First-principles data

crystal  symmetry  system  method  result
rhombohedral Li$_4$RaSb$_2$  R$\bar{3}$m  -0.5% biaxial strain in the (0001) plane  HSE06  lowest zone-centre optic mode frequency (negative when imaginary) 60.14 cm-1
hexagonal PtNi$_5$  P$\bar{6}$m2  +0.75% biaxial strain in the (0001) plane  MEAM (force field)  lowest zone-centre optic mode frequency (negative when imaginary) 59.20 cm-1
rhombohedral Ni$_8$P$_3$  R$\bar{3}$c  -  r2SCAN+rVV10  rigidity modulus 60 GPa; E-modulus 165 GPa
monoclinic La$_2$O$_2$(O$_2$)  C2/m  temperature: 300, grain: 20  Boltzmann equation in r2SCAN  average lattice thermal conductivity at 300 K from the Boltzmann transport equation with r2SCAN 8.57 W/m·K; lattice contribution to the thermal conductivity along the least conducting axis at 300 K, calculated by solving the BTE with the r²SCAN functional 6.59 W/m·K; ratio of maximum to minimum directional lattice thermal conductivity at 300 K from the Boltzmann transport equation with the r2SCAN functional 1.48; average relative linewidth ⟨Γ/ω⟩ at 300 K from the r2SCAN phonon Boltzmann equation 2.00 %; fraction of the phonon thermal conductivity carried by interband tunneling at 300 K (r2SCAN BTE) 2.00 %; average lattice thermal conductivity at 300 K for a grain size of 20 nm (r2SCAN) 3.62 W/m·K
monoclinic GaAlO3  C2/m  -  a search for surface states (r2SCAN)  theoretical total extent of surface states into the band gap 0.08 eV; theoretical extent of occupied surface states into the band gap 0.00 eV; theoretical extent of unoccupied surface states into the band gap 0.08 eV
orthorhombic ZrNiAl$_4$  Cmcm  -  r2SCAN  avg. Bader charge (Zr) 1.26 e; avg. Bader charge (Ni) -3.86 e; avg. Bader charge (Al) 0.65 e
monoclinic ZnMnTa$_2$O$_8$  C2  -  HSE06  theoretical band gap 3.09 eV
triclinic C$_{54}$H$_{58}$Sn$_2$  P$\bar{1}$  -  rVV10  lowest zone-centre optic mode frequency (negative when imaginary) 22.30 cm-1
monoclinic ScC$_2$  C2/m  -  PBEsol  volume per atom 10.9 Å³ per atom
cubic Os$_2$VGe  Fm$\bar{3}$m  -  r2SCAN+rVV10  largest atom-resolved magnetic moment 0.99 Bohr magnetons; magnetization 0.22 T; absolute value of the spin polarization at E$_F$ 97 %; energy gain of the FM state over the most stable alternative spin configuration 11 meV per magnetic atom
TiTaW2  F-43m  -  r2SCAN  titanium 3d density of states at the Fermi energy per eV per titanium atom 1.39; tantalum 5d density of states at the Fermi energy per eV per tantalum atom 1.07; tungsten 5d density of states at the Fermi energy per eV per tungsten atom 0.62
monoclinic MnPt$_3$Ga  C2/c  -  r2SCAN  Mn-site V$_{zz}$ -2.26 ×10²¹ V/m²; asymmetry parameter η of the Mn EFG tensor 0.36; size of the Mn NMR quadrupolar coupling C$_Q$ 18.0 MHz; highest pure quadrupole resonance frequency of manganese 5.28 MHz; Ga-site V$_{zz}$ -2.62 ×10²¹ V/m²; asymmetry parameter η of the Ga EFG tensor 0.85